Task: estimate the r2SCAN + spin-orbit coupling result for electron carriers in CdHgSe2 [P3m1] (remark: The undoped crystal's own electrons and holes change the coefficient by 10 μV/K or more up to 10¹⁸ per cm³ at 600 K and up to 10¹⁹ at 900 K, and the second set's often at heavier doping and lower temperature too. Those values hang on the gap, and on giving electrons and holes the same relaxation time. r2SCAN usually makes a gap too narrow. HSE06 gives these bands a gap of 0.47 eV).
Answer: highest power factor over relaxation time (with a coefficient of at least 100 microvolt per K, 300 K) 0.47 ×10¹⁰ W/(m K² s), highest power factor over relaxation time (with a coefficient of at least 100 microvolt per K, 600 K) 1.6 ×10¹⁰ W/(m K² s) and highest power factor over relaxation time (with a coefficient of at least 100 microvolt per K, 900 K) 3.2 ×10¹⁰ W/(m K² s)